Calculations on orthorhombic CuAuS (space group No. 63) with DFT-HSE06 yield a net magnetic moment of 0.00 μB per formula unit.
With r2SCAN+rVV10, we obtain for triclinic KIrH$_2$Cl$_8$ (space group No. 2) a net moment of 0.00 μB per formula unit.
With DFT-PBEsol, we obtain for tetragonal CaTl$_2$Pb (space group No. 139) a magnetic moment of 0.00 μB/formula unit.
Calculations on triclinic VNi$_4$Rh$_2$ (space group No. 1) with DFT-r2SCAN yield a magnetic moment per formula unit of 1.83 μB.
With r2SCAN+rVV10, we obtain for tetragonal RbCuTe$_2$ (space group No. 129) a magnetic moment of 0.00 μB per formula unit.
Calculations on Cs2GeTe3 (space group C2/m) with r2SCAN+rVV10 yield a total spin moment of 0.00 μB/formula unit.
With DFT-r2SCAN, we obtain for Li2ZnF4 (space group R-3) a magnetic moment of 0.00 μB/formula unit.
With r2SCAN+D4, we obtain for BiAsI3Br3 (space group P-1) a net moment per formula unit of 0.00 μB.
Calculations on tetragonal GdCo$_2$Si$_2$ (space group No. 139) with DFT-PBE yield a magnetic moment of 0.00 μB/formula unit.
With DFT-r2SCAN, we obtain for Mo2GaB2 (space group Pmmn) a magnetic moment of 0.00 μB/formula unit.
With PBE+U, we obtain for cubic CsNi$_2$F$_6$ (space group No. 227) a net moment of 3.00 μB per formula unit.
With BEEF-vdW, we obtain for monoclinic Cr$_3$Al$_4$In$_4$ (space group No. 8) (remark: not the ground state) a magnetic moment per formula unit of 7.64 μB.
Calculations on cubic TmRu (space group No. 221) with DFT-r2SCAN (remark: 4f moments left out) yield a magnetic moment of 0.00 μB/formula unit.
With r2SCAN+U, we obtain for monoclinic NaCrF$_3$ (space group No. 15) (remark: the magnetic order is undecided) a total magnetic moment of 4.0 μB per formula unit.
With r2SCAN+U, we obtain for orthorhombic MgCo$_2$O$_3$ (space group No. 63) a net magnetic moment per formula unit of 0.00 μB.
Calculations on Np2Ni2In (space group P4/mbm) with vdW-DF2 (remark: not the ground state) yield a total magnetic moment of 7.07 μB/formula unit.
Calculations on Cs2CrO4 (space group Cmc21) with DFT-r2SCAN yield a magnetic moment of 0.00 μB per formula unit.
Calculations on tetragonal FeZnTe$_2$ (space group No. 115) with DFT (LDA) yield a total magnetic moment of 0.00 μB/formula unit.
With r2SCAN+U+rVV10, we obtain for tetragonal K$_2$NaMnCl$_6$ (space group No. 87) a net magnetic moment per formula unit of 4.0 μB.
With DFT-r2SCAN, we obtain for hexagonal Fe$_3$Co$_3$Ga$_2$B (space group No. 189) a magnetic moment of 12.34 μB per formula unit.
With DFT-PBE, we obtain for orthorhombic ZrCrB$_4$ (space group No. 65) a magnetic moment of 0.00 μB per formula unit.
Calculations on NaCaReC2 (space group Pnma) with DFT-r2SCAN yield a total spin moment of 0.00 μB per formula unit.
Calculations on orthorhombic AgFeSnSe$_4$ (space group No. 74) with DFT-HSE06 (remark: another spin order may be lower) yield a magnetic moment of 1.00 μB per formula unit.
Calculations on tetragonal YbHf$_2$Ta$_3$Ge$_3$ (space group No. 139) with DFT-r2SCAN yield a net magnetic moment of 0.00 μB/formula unit.